First-principles data

Task: estimate the DFT-r2SCAN result for AgTe [Pmmn].
Answer: unit cell volume 107.6 Å³, number of atoms in the cell 4 and volume per atom 26.90 Å³

Task: estimate the DFT-PBEsol result for OsO2 [Pa-3].
Answer: unit cell volume (Z = 4) 116.1 Å³

Q: What does DFT-r2SCAN give for Lu3CAs [Cmcm]?
A: The unit cell volume (20 atoms) is 395.5 Å³ and the volume per atom is 19.77 Å³.

Q: What does DFT-r2SCAN give for Na4UO5 [I4/m]?
A: The unit cell volume (Z = 2) is 259.8 Å³.

Q: What does DFT-r2SCAN give for NaHf2SnB3 [P-6m2]?
A: The unit cell volume is 417.8 Å³ and the number of formula units Z is 4.

Task: estimate the DFT-r2SCAN result for TiMo2 [P-3m1].
Answer: unit cell volume 47.16 Å³ and number of atoms in the cell 3

Q: What does PET-OMat-S (machine-learned potential) give for AlPdGa [P-6m2]?
A: The unit cell volume is 47.73 Å³ and the number of formula units Z is 1.

Task: estimate the DFT-PBE result for Sc2Co2SnSi [Fmm2].
Answer: unit cell volume 391.9 Å³ and number of formula units Z 4

Q: What does SCAN give for wurtzite ZnTe [P6_3mc]?
A: The unit cell volume (4 atoms) is 112.5 Å³.

Q: What does PET-OMAD-S (machine-learned potential) give for fcc In?
A: The unit cell volume (4 atoms) is 102.4 Å³ and the volume per atom is 25.59 Å³.

Task: estimate the DFT-PBEsol result for Ta2CSi [Pmm2].
Answer: unit cell volume (4 atoms) 56.70 Å³

Q: What does DFT-PBEsol give for MoSi2-type TaNi2?
A: The unit cell volume is 76.62 Å³ and the number of formula units Z is 2.

Q: What does DFT-PBEsol give for 2H-CuScO2 [P63/mmc]?
A: The unit cell volume is 100.7 Å³, the number of formula units Z is 2 and the volume per atom is 12.58 Å³.

Q: What does DFT-r2SCAN give for Pt4Si [P4/nmm]?
A: The unit cell volume (Z = 2) is 153.8 Å³ and the volume per atom is 15.38 Å³.

Q: What does DFT-HSE06 give for Pd3Se [Cmcm]?
A: The unit cell volume is 264.0 Å³ and the number of formula units Z is 4.

Task: estimate the rev-vdW-DF2 result for SnTe [Pnma].
Answer: unit cell volume (8 atoms) 257.0 Å³

Q: What does HSE06+D3 give for BiO(CH4N2)(CH4PO3N2)(CH5PO3N2)2(OH)2 [P1]?
A: The unit cell volume (48 atoms) is 454.6 Å³.

Q: What does DFT-PBEsol give for Ti4Mn3Fe [I4/mmm]?
A: The unit cell volume (Z = 4) is 402.8 Å³ and the volume per atom is 12.59 Å³.

Task: estimate the r²SCAN+SOC result for YTi2Ir2 [I4/mmm].
Answer: unit cell volume (10 atoms) 191.6 Å³ and volume per atom 19.16 Å³

Task: estimate the DFT-r2SCAN result for YHgGa2Al [F222].
Answer: unit cell volume 398.9 Å³ and number of formula units Z 4

Task: estimate the r²SCAN+D3(BJ) result for SeTe2 [P1].
Answer: unit cell volume (6 atoms) 190.9 Å³

Q: What does DFT-r2SCAN give for CuSnAlAs2 [Pmmm]?
A: The unit cell volume (5 atoms) is 112.6 Å³.

Q: What does DFT-PBEsol give for Zr2TiPt [P4/mmm]?
A: The unit cell volume is 74.35 Å³ and the number of formula units Z is 1.

Task: estimate the DFT-r2SCAN result for AgVCl6 [R-3].
Answer: unit cell volume (hexagonal axes, Z = 3) 546.7 Å³ and volume per atom 22.78 Å³